r²SCAN predicts that triclinic SrBi₂B₄O₁₀ (P1̄) has a volume of the conventional unit cell of 419.6 Å³ and a number of atoms in the cell of 34.

GGA-PBEsol predicts that tetragonal Nb₃MoCN₂ (I4mm) has a volume of the conventional unit cell of 163.0 Å³, a number of atoms in the cell of 14 and a volume per atom of 11.64 Å³.

GGA-PBEsol predicts that orthorhombic Ni₄Pd₂InSn (Amm2) has a volume of the conventional unit cell (16 atoms) of 217.3 Å³.

PET-MAD-S 1.6+D3(BJ) (machine-learned potential) predicts that monoclinic In₂GeSiO₇ (Cm) has a volume of the conventional unit cell (22 atoms) of 271.6 Å³.